Calculated properties

compound & space group & theory & result \\
\hline
orthorhombic NiPtZr2 & Pmn21 & SevenNet-l3i5 (machine-learned potential) & volume of the conventional unit cell 145.9 Å³; number of formula units Z 2 \\
orthorhombic YLa3Cd2O8 & Amm2 & DFT (r2SCAN) & volume of the conventional unit cell (Z = 2) 437.9 Å³; volume per atom 15.64 Å³ \\